First-principles data

According to r2SCAN meta-GGA, hexagonal Sr$_{3}$Si$_{2}$C$_{12}$ [No. 187] has a conventional cell volume (17 atoms) of 229.3 Å³. At the MACE-MPA-0 (machine-learned potential) level, trigonal BaSr$_{2}$RuSb$_{2}$O$_{6}$ [No. 156] shows a conventional cell volume of 202.1 Å³ and a number of formula units Z of 1. At the SevenNet-l3i5 (machine-learned potential) level, orthorhombic Pb$_{3}$ZrTi$_{2}$O$_{9}$ [No. 25] (remark: doubtful: it relaxed to a cell whose proportions differ from the given one's by over 8%) shows a conventional cell volume of 217.3 Å³ and a number of atoms in the cell of 15. At the r2SCAN+rVV10 level, cubic Ti$_{2}$RuCu [No. 225] shows a conventional cell volume (16 atoms) of 227.9 Å³.